Ca3Ti2O7 (1 0 0) surface in I4/mmm, #139, Ca3Ti2O7-terminated, with Ca3Ti2O7 beneath, from the bulk band edges / hybrid DFT (HSE06) / surface ionization potential (IP) 5.8 eV
BS (2 0 -1) surface in C2/m, #12 / r2SCAN+rVV10 / surface ionization potential (IP) 5.7 eV
ScRhZn4 in F-43m, (110) surface, ending in ScRhZn2 over 2 Zn, from the bulk band edges / DFT (r2SCAN) / surface ionization potential (IP) 3.7 eV
TiS2, sheet, +3% biaxial strain in its plane / DFT (PBEsol) / ionization potential (IP) 5.9 eV